DFT results

BaIr$_{2}$P$_{2}$ (P3$_{2}$21, #154) by r2SCAN with spin–orbit coupling -> valence-band spin-splitting energy 93 meV, conduction band spin-splitting energy 150 meV
TiBrCl3 (Pmn21) by r2SCAN with spin–orbit coupling -> valence-band spin-splitting energy 0.00 meV, k-linear spin-splitting coefficient of the valence band 0.08 eV Å, conduction band spin-splitting energy 0.00 meV